{"compound": "rhombohedral AgSn2TeS3", "space_group": "R-3m, no. 166", "system": "electron transport", "method": "HSE06 with spin–orbit coupling", "Seebeck coefficient at 900 K (doping 1e+18 per cm³) [μV/K]": -115, "Seebeck coefficient at 900 K (doping 1e+19 per cm³) [μV/K]": -238, "Seebeck coefficient at 900 K (doping 1e+20 per cm³) [μV/K]": -266, "Seebeck coefficient at 900 K (doping 1e+21 per cm³) [μV/K]": -100}
{"compound": "monoclinic CaAg2PdF6", "space_group": "C2/m, no. 12", "system": "hole carriers", "method": "HSE06 with spin–orbit coupling", "remark": "The holes are so heavy that they may hop rather than move in bands, which the calculation assumes", "Seebeck coefficient at 900 K (doping 1e+18 per cm³) [μV/K]": 834, "Seebeck coefficient at 900 K (doping 1e+19 per cm³) [μV/K]": 635, "Seebeck coefficient at 900 K (doping 1e+20 per cm³) [μV/K]": 436, "Seebeck coefficient at 900 K (doping 1e+21 per cm³) [μV/K]": 235}
{"compound": "hexagonal sodium peroxide (Na2O2)", "space_group": "P-62m, no. 189", "system": "electron transport", "method": "HSE06 with spin–orbit coupling", "Seebeck coefficient at 900 K (doping 1e+18 per cm³) [μV/K]": -610, "Seebeck coefficient at 900 K (doping 1e+19 per cm³) [μV/K]": -412, "Seebeck coefficient at 900 K (doping 1e+20 per cm³) [μV/K]": -222, "Seebeck coefficient at 900 K (doping 1e+21 per cm³) [μV/K]": -81}
{"compound": "monoclinic Li3Ba2TaN4", "space_group": "C2/c, no. 15", "system": "hole carriers", "method": "r2SCAN with spin–orbit coupling", "Seebeck coefficient at 900 K (doping 1e+18 per cm³) [μV/K]": 825, "Seebeck coefficient at 900 K (doping 1e+19 per cm³) [μV/K]": 626, "Seebeck coefficient at 900 K (doping 1e+20 per cm³) [μV/K]": 428, "Seebeck coefficient at 900 K (doping 1e+21 per cm³) [μV/K]": 229}
{"compound": "hexagonal zinc telluride (ZnTe)", "space_group": "P6_422, no. 181", "system": "hole carriers", "method": "HSE06 with spin–orbit coupling", "Seebeck coefficient at 900 K (doping 1e+18 per cm³) [μV/K]": 571, "Seebeck coefficient at 900 K (doping 1e+19 per cm³) [μV/K]": 374, "Seebeck coefficient at 900 K (doping 1e+20 per cm³) [μV/K]": 187, "Seebeck coefficient at 900 K (doping 1e+21 per cm³) [μV/K]": 56}
{"compound": "monoclinic MgZn7O8", "space_group": "Cm, no. 8", "system": "hole carriers", "method": "r2SCAN with spin–orbit coupling", "Seebeck coefficient at 900 K (doping 1e+18 per cm³) [μV/K]": 809, "Seebeck coefficient at 900 K (doping 1e+19 per cm³) [μV/K]": 611, "Seebeck coefficient at 900 K (doping 1e+20 per cm³) [μV/K]": 414, "Seebeck coefficient at 900 K (doping 1e+21 per cm³) [μV/K]": 223}
{"compound": "hexagonal YAgO2", "space_group": "P6_3/mmc, no. 194", "system": "hole carriers", "method": "r2SCAN with spin–orbit coupling", "Seebeck coefficient at 900 K (doping 1e+18 per cm³) [μV/K]": 868, "Seebeck coefficient at 900 K (doping 1e+19 per cm³) [μV/K]": 669, "Seebeck coefficient at 900 K (doping 1e+20 per cm³) [μV/K]": 471, "Seebeck coefficient at 900 K (doping 1e+21 per cm³) [μV/K]": 271}
{"compound": "BaMg2O3", "space_group": "Immm", "system": "holes", "method": "r2SCAN with spin–orbit coupling", "Seebeck coefficient at 900 K (doping 1e+18 per cm³) [μV/K]": 797, "Seebeck coefficient at 900 K (doping 1e+19 per cm³) [μV/K]": 599, "Seebeck coefficient at 900 K (doping 1e+20 per cm³) [μV/K]": 406, "Seebeck coefficient at 900 K (doping 1e+21 per cm³) [μV/K]": 240}
{"compound": "tetragonal Al2TeS2", "space_group": "I4_1md, no. 109", "system": "hole carriers", "method": "r2SCAN with spin–orbit coupling", "Seebeck coefficient at 900 K (doping 1e+18 per cm³) [μV/K]": 800, "Seebeck coefficient at 900 K (doping 1e+19 per cm³) [μV/K]": 602, "Seebeck coefficient at 900 K (doping 1e+20 per cm³) [μV/K]": 403, "Seebeck coefficient at 900 K (doping 1e+21 per cm³) [μV/K]": 206}
{"compound": "tetragonal AgScCr2O8", "space_group": "I-4m2, no. 119", "system": "hole carriers", "method": "r2SCAN with spin–orbit coupling", "remark": "The undoped crystal's own electrons and holes change the coefficient by 10 μV/K or more up to 10¹⁸ per cm³ at 600 K and up to 10¹⁹ at 900 K, and the second set's often at heavier doping and lower temperature too. Those values, of which some even have their sign reversed, hang on the gap, and on giving electrons and holes the same relaxation time. r2SCAN usually makes a gap too narrow. HSE06 gives these bands a gap of 1.73 eV", "Seebeck coefficient at 900 K (doping 1e+18 per cm³) [μV/K]": -255, "Seebeck coefficient at 900 K (doping 1e+19 per cm³) [μV/K]": 251, "Seebeck coefficient at 900 K (doping 1e+20 per cm³) [μV/K]": 353, "Seebeck coefficient at 900 K (doping 1e+21 per cm³) [μV/K]": 163}
{"compound": "CsCl-type HfOs", "system": "electron transport", "method": "HSE06 with spin–orbit coupling", "Seebeck coefficient at 900 K (doping 1e+18 per cm³) [μV/K]": 18, "Seebeck coefficient at 900 K (doping 1e+19 per cm³) [μV/K]": 18, "Seebeck coefficient at 900 K (doping 1e+20 per cm³) [μV/K]": 17, "Seebeck coefficient at 900 K (doping 1e+21 per cm³) [μV/K]": 8}
{"compound": "orthorhombic MgZn2O3", "space_group": "Imm2, no. 44", "system": "electron transport", "method": "r2SCAN with spin–orbit coupling", "Seebeck coefficient at 900 K (doping 1e+18 per cm³) [μV/K]": -472, "Seebeck coefficient at 900 K (doping 1e+19 per cm³) [μV/K]": -277, "Seebeck coefficient at 900 K (doping 1e+20 per cm³) [μV/K]": -112}
{"compound": "rhombohedral MgHgTe2", "space_group": "R3m, no. 160", "system": "hole carriers", "method": "HSE06 with spin–orbit coupling", "Seebeck coefficient at 900 K (doping 1e+18 per cm³) [μV/K]": 484, "Seebeck coefficient at 900 K (doping 1e+19 per cm³) [μV/K]": 397, "Seebeck coefficient at 900 K (doping 1e+20 per cm³) [μV/K]": 217, "Seebeck coefficient at 900 K (doping 1e+21 per cm³) [μV/K]": 78}
{"compound": "rhombohedral V2Mo2O11", "space_group": "R-3m, no. 166", "system": "hole carriers", "method": "HSE06 with spin–orbit coupling", "Seebeck coefficient at 900 K (doping 1e+18 per cm³) [μV/K]": 855, "Seebeck coefficient at 900 K (doping 1e+19 per cm³) [μV/K]": 658, "Seebeck coefficient at 900 K (doping 1e+20 per cm³) [μV/K]": 459, "Seebeck coefficient at 900 K (doping 1e+21 per cm³) [μV/K]": 263}
{"compound": "monoclinic LaP7", "space_group": "P2_1/c, no. 14", "system": "hole carriers", "method": "r2SCAN with spin–orbit coupling", "remark": "The undoped crystal's own electrons and holes change the coefficient by 10 μV/K or more up to 10¹⁹ per cm³ at 900 K, and the second set's often at heavier doping and lower temperature too. Those values hang on the gap, and on giving electrons and holes the same relaxation time. r2SCAN usually makes a gap too narrow. HSE06 gives these bands a gap of 1.43 eV", "Seebeck coefficient at 900 K (doping 1e+18 per cm³) [μV/K]": 134, "Seebeck coefficient at 900 K (doping 1e+19 per cm³) [μV/K]": 542, "Seebeck coefficient at 900 K (doping 1e+20 per cm³) [μV/K]": 361, "Seebeck coefficient at 900 K (doping 1e+21 per cm³) [μV/K]": 164}
{"compound": "rhombohedral ScIn3S6", "space_group": "R3, no. 146", "system": "hole carriers", "method": "r2SCAN with spin–orbit coupling", "Seebeck coefficient at 900 K (doping 1e+18 per cm³) [μV/K]": 800, "Seebeck coefficient at 900 K (doping 1e+19 per cm³) [μV/K]": 601, "Seebeck coefficient at 900 K (doping 1e+20 per cm³) [μV/K]": 404, "Seebeck coefficient at 900 K (doping 1e+21 per cm³) [μV/K]": 211}